{"compound": "Mn2NF", "space_group": "I41/amd", "method": "r2SCAN", "net moment per formula unit [μB]": 0.00}
{"compound": "MgHg2O3", "space_group": "Cmc21", "method": "r2SCAN", "net moment per formula unit [μB]": 0.00}
{"compound": "V8Al", "space_group": "I4/mmm", "method": "r2SCAN", "net moment per formula unit [μB]": 0.00}
{"compound": "Li2YbNb2O7", "space_group": "Imm2", "method": "r2SCAN", "net moment per formula unit [μB]": 0.25}
{"compound": "Ho2RuPt", "space_group": "Immm", "method": "r2SCAN", "remark": "4f moments left out", "net moment per formula unit [μB]": 0.00}
{"compound": "RaBe(PO4)F", "space_group": "Cc", "method": "r2SCAN+rVV10", "net moment per formula unit [μB]": 0.00}
{"compound": "Co3Fe", "space_group": "Pm-3m", "method": "MS2", "net moment per formula unit [μB]": 7.88}
{"compound": "Sr9Ho2Bi2Se9", "space_group": "C2/m", "method": "r2SCAN", "remark": "4f moments left out", "net moment per formula unit [μB]": 0.00}
{"compound": "Co3NiAl2", "space_group": "Cm", "method": "PBEsol", "remark": "another spin order may be lower", "net moment per formula unit [μB]": 2.44}
{"compound": "RbBe2F5", "space_group": "C2", "method": "r2SCAN", "net moment per formula unit [μB]": 0.00}
{"compound": "Th3Pd2Si4", "space_group": "C2/m", "method": "r2SCAN", "net moment per formula unit [μB]": 0.00}
{"compound": "CuNi6S8", "space_group": "R-3", "method": "r2SCAN", "net moment per formula unit [μB]": 2.45}
{"compound": "CaCr7O12", "space_group": "Im-3", "method": "HSE06", "remark": "another spin order may be lower", "net moment per formula unit [μB]": 20.0}
{"compound": "dysprosium niobate (DyNbO4)", "space_group": "I41/a", "method": "r2SCAN", "remark": "4f moments left out", "net moment per formula unit [μB]": 0.00}
{"compound": "Sr2MnRh3As4", "space_group": "P-4m2", "method": "r2SCAN", "net moment per formula unit [μB]": 0.00}
{"compound": "BeGa2Se4", "space_group": "P-42m", "method": "HSE06+D3", "net moment per formula unit [μB]": 0.00}
{"compound": "BN", "space_group": "F-43m", "method": "r2SCAN+D4", "net moment per formula unit [μB]": 0.00}
{"compound": "LiTlOs2O8", "space_group": "C2/m", "method": "r2SCAN", "net moment per formula unit [μB]": 2.00}
{"compound": "K2Zn3Sn2Sb6", "space_group": "I-4", "method": "r2SCAN", "net moment per formula unit [μB]": 0.00}
{"compound": "UCoAs2", "space_group": "P4/nmm", "method": "r2SCAN", "net moment per formula unit [μB]": 2.51}
{"compound": "GdTaO4", "space_group": "P2/c", "method": "SCAN", "remark": "other calculations of this phase find no net moment", "net moment per formula unit [μB]": 7.00}
{"compound": "Cs2PbSe2", "space_group": "C2/c", "method": "PBE", "net moment per formula unit [μB]": 0.00}
{"compound": "Hf3W2Tc4Zn", "space_group": "P4mm", "method": "r2SCAN", "net moment per formula unit [μB]": 0.00}
{"compound": "Cu4BeO5", "space_group": "I-4m2", "method": "r2SCAN+U", "net moment per formula unit [μB]": 0.00}
{"compound": "AcSbTe", "space_group": "Pnma", "method": "r2SCAN", "net moment per formula unit [μB]": 0.00}
{"compound": "Cr4SnS8", "space_group": "F-43m", "method": "r2SCAN+U", "remark": "the magnetic order is undecided", "net moment per formula unit [μB]": 12.00}
{"compound": "Ca2TmCu6Ge6", "space_group": "Fmmm", "method": "r2SCAN", "remark": "4f moments left out", "net moment per formula unit [μB]": 0.00}
{"compound": "Cd5OSe4", "space_group": "I-4m2", "method": "r2SCAN", "net moment per formula unit [μB]": 0.00}
{"compound": "Ho4Sn3S12", "space_group": "R3c", "method": "r2SCAN+rVV10", "remark": "4f moments left out", "net moment per formula unit [μB]": 0.00}
{"compound": "ZnAlSbTe", "space_group": "R3m", "method": "r2SCAN", "net moment per formula unit [μB]": 0.00}
{"compound": "BaP3", "space_group": "P21/c", "method": "r2SCAN+rVV10", "net moment per formula unit [μB]": 0.00}
{"compound": "FePt2", "space_group": "C2/m", "method": "r2SCAN", "net moment per formula unit [μB]": 4.03}